First-principles data

ScPt6Cd (P4/mmm); SevenNet-l3i5 (machine-learned potential); volume of the unit cell (Z = 1) 131.3 Å³
Zr2PtRu3Si4 (P-4m2); AM05; cell volume 153.9 Å³; number of formula units Z 1
GaAl2Si2As3 (Pmn21); r2SCAN meta-GGA; cell volume V 355.2 Å³; number of atoms in the cell 16
BaZnS₂ (#62); r2SCAN+rVV10; volume of the unit cell 411.5 Å³; number of atoms in the cell 16
Al₈Te₃Se₃S₂ (#6); PET-OMAD-S+D3(BJ) (machine-learned potential); unit cell volume 393.7 Å³; number of formula units Z 1
Pb₂Mg₆Se₇S (#8); DFT (PBEsol) (remark: doubtful: it relaxed to a cell whose proportions differ from the given one's by over 8%); volume of the unit cell 707.7 Å³; number of atoms in the cell 32
ZrGe₂N₄ (#160); DFT (PBEsol); volume of the unit cell (hexagonal axes) 476.3 Å³; number of atoms in the cell 42; volume per atom 11.34 Å³
Ba₂In₆BiSb (#38); r2SCAN meta-GGA; volume of the unit cell (20 atoms) 653.1 Å³
Ge₈STe₇ (#47); optB88-vdW; cell volume V (16 atoms) 439.1 Å³
Sc₂NiCu₂ (#139); HSE06 hybrid DFT; unit cell volume (10 atoms) 154.5 Å³
BaMgCu (#129); HSE12s; conventional cell volume (6 atoms) 191.2 Å³
Ti₄Co₂Al₃Ga₃ (#139); HSE06 hybrid DFT (remark: doubtful); volume of the conventional unit cell 348.4 Å³; number of atoms in the cell 24
Al17P18H3 (R3m); r2SCAN meta-GGA; unit-cell volume (hexagonal axes, 114 atoms) 2242 Å³
RuCo₄Ir₃ (#47); DFT (PBEsol); volume of the conventional unit cell 96.46 Å³; number of atoms in the cell 8
CdZnBe₂Te₄ (#4); r2SCAN+rVV10; conventional cell volume 424.0 Å³; number of formula units Z 2
SrYAl₄ (#119); DFT-LDA; unit-cell volume (Z = 2) 280.7 Å³
BaPd₅ (#191); r2SCAN meta-GGA; conventional cell volume (Z = 1) 116.2 Å³
LaFe₆Sn₆ (#191); r2SCAN meta-GGA; unit-cell volume (13 atoms) 237.6 Å³
Pd₂ZrTl (#225); r2SCAN meta-GGA; unit cell volume 290.7 Å³; number of formula units Z 4
Ag₇Zn (#225); r2SCAN meta-GGA; volume of the conventional unit cell 540.8 Å³; number of formula units Z 4
Ba₄CuAuAs₂ (#123); r2SCAN meta-GGA; unit cell volume 251.1 Å³; number of atoms in the cell 8
Al₃As₂Sb (#119); AM05; volume of the conventional unit cell 300.5 Å³; number of atoms in the cell 12
SiP2O7 (Pa-3); r2SCANh; volume of the conventional unit cell (Z = 4) 446.8 Å³
Ga-I; SevenNet-0 (machine-learned potential) (remark: doubtful: it relaxed to a cell whose proportions differ from the given one's by over 8%); unit-cell volume (8 atoms) 162.0 Å³